Within r2SCAN hyperfine tensor, 3C-SiC:VV⁰ (back atoms: Sn, Sn) at ε = (−0.35, −0.35, +0.5)% is found to have an anisotropic hyperfine constant b of ¹³C at C1 of 21.3 MHz.